Simulation summary

At the r²SCAN level, UOs2 (P6_3/mmc, hexagonal) shows a magnitude of the spin contribution to the uranium magnetic moment in the presence of SOC of 1.56 μB, a magnitude of the spin contribution to the osmium magnetic moment in the presence of SOC of 0.14 μB and a total m_s (with SOC) of 1.53 μB per formula unit.
At the r2SCAN+U level, MnTiTaO6 (P4_2nm, tetragonal) shows a magnitude of the spin contribution to the manganese magnetic moment in the presence of SOC of 3.37 μB.
At the r²SCAN level, Sr3Th3NpN8 (R-3m, rhombohedral) shows a magnitude of the spin contribution to the neptunium magnetic moment in the presence of SOC of 1.04 μB.
According to r²SCAN, EuHfP2 (R-3m, rhombohedral) has a magnitude of the spin contribution to the europium magnetic moment in the presence of SOC of 6.59 μB.